{"compound": "VCr₃Al", "space_group": "Cm, no. 8", "method": "r2SCAN", "nearest-neighbour V–Cr distance [Å]": 2.53, "distance between nearest chromium atoms [Å]": 2.54, "nearest-neighbour Cr–Al distance [Å]": 2.64}
{"compound": "Fe4Al3B2", "space_group": "P4/mmm", "method": "r2SCAN", "nearest-neighbour Fe–B distance [Å]": 1.99, "nearest-neighbour Al–B distance [Å]": 2.25, "nearest-neighbour Fe–Al distance [Å]": 2.39}
{"compound": "Rb2AgHg2Cl8", "space_group": "C2/m", "method": "r2SCAN+rVV10", "nearest-neighbour Hg–Cl distance [Å]": 2.34, "nearest-neighbour Ag–Cl distance [Å]": 2.44, "nearest-neighbour Rb–Cl distance [Å]": 3.33}
{"compound": "ZrZn4", "space_group": "Fm-3m", "method": "r2SCAN", "distance between nearest zinc atoms [Å]": 2.52, "nearest-neighbour Zr–Zn distance [Å]": 2.72}
{"compound": "CaLa₂Au₂", "space_group": "P4/mbm, no. 127", "method": "r2SCAN", "nearest-neighbour La–Au distance [Å]": 3.17, "nearest-neighbour Ca–Au distance [Å]": 3.30}
{"compound": "Nb₄C₃P", "space_group": "P6₃/mmc, no. 194", "method": "r2SCAN", "nearest-neighbour Nb–C distance [Å]": 2.21, "nearest-neighbour Nb–P distance [Å]": 2.56}
{"compound": "CaNiAl3", "space_group": "Pnma", "method": "r2SCAN", "nearest-neighbour Ni–Al distance [Å]": 2.35, "nearest-neighbour Ca–Ni distance [Å]": 3.05}
{"compound": "Ba₂Ag₄SbAs₃", "space_group": "P4̄m2, no. 115", "method": "r2SCAN", "nearest-neighbour Ag–As distance [Å]": 2.60, "nearest-neighbour Ag–Sb distance [Å]": 2.80, "nearest-neighbour Ba–As distance [Å]": 3.48}